DFT results

Crystal & Space group & Method & Energy above hull (E_hull) [meV per atom] & Energy of cohesion [eV atom⁻¹] & Electronic density of states at the Fermi level N(E_F) [per eV per atom] & Sommerfeld parameter γ from the bare DOS at E_F [mJ/(mol K²)] & Density ρ [g/cm^3] & E_form (SOC) [eV atom⁻¹] \\
\hline
Ti2Fe3Sb2 & R3m & DFT (r2SCAN) & 101 & 4.29 & 0.20 & 3.29 & 7.89 & -0.221 \\